* Li8Rh4O11 (space group #1): r2SCAN mean Bader basin volume (Li) 2.9 Å³, mean Bader basin volume (Rh) 12.5 Å³, mean Bader basin volume (O) 12.5 Å³
* CsAgGa2I8 (space group P-3): r2SCAN+rVV10 mean Bader basin volume (Cs) 42.0 Å³, mean Bader basin volume (Ag) 20.9 Å³, mean Bader basin volume (Ga) 15.5 Å³, mean Bader basin volume (I) 47.3 Å³
* Ni5Al (space group P-62m): r2SCAN mean Bader basin volume (Ni) 12.0 Å³, mean Bader basin volume (Al) 5.0 Å³
* MgNiCuIn (space group #216): r2SCAN mean Bader basin volume (Mg) 5.5 Å³, mean Bader basin volume (Ni) 17.8 Å³, mean Bader basin volume (Cu) 16.9 Å³, mean Bader basin volume (In) 19.5 Å³
* BaAu2In2 (space group #62): r2SCAN mean Bader basin volume (Ba) 27.2 Å³, mean Bader basin volume (Au) 29.0 Å³, mean Bader basin volume (In) 23.0 Å³
* Na2In2S3 (space group #12): r2SCAN mean Bader basin volume (Na) 10.2 Å³, mean Bader basin volume (In) 23.5 Å³, mean Bader basin volume (S) 35.2 Å³
* Pd12AuIn3 (space group #123): r2SCAN mean Bader basin volume (Pd) 16.1 Å³, mean Bader basin volume (Au) 17.4 Å³, mean Bader basin volume (In) 14.5 Å³
* Li4GdOsO6 (space group #5): r2SCAN mean Bader basin volume (Li) 3.2 Å³, mean Bader basin volume (Gd) 14.0 Å³, mean Bader basin volume (Os) 10.8 Å³, mean Bader basin volume (O) 14.8 Å³